- RuIrGa2 in P4/mmm, no. 123: DFT (r2SCAN) L* 69, CIELAB a* (+ red, − green) -2, CIE b* -4, C* 5
- CaCoRuC2 in I-4m2, no. 119: DFT (r2SCAN) EFG tensor eigenvalue Vzz for C 0.54 ×10²¹ V/m², asymmetry parameter η of the C EFG tensor 1